hexagonal YPdAl in P$\bar{6}$2m, No. 189; DFT-PBEsol; volume of the unit cell (Z = 3) 174.6 Å³